Simulation summary

Pd4Au3Al [I4/mmm] by PET-OMat-S (machine-learned potential) => unit cell volume 257.1 Å³, number of atoms in the cell 16
MgAu2Ga [P63/mmc] by DFT (PBEsol) => unit cell volume (Z = 2) 144.0 Å³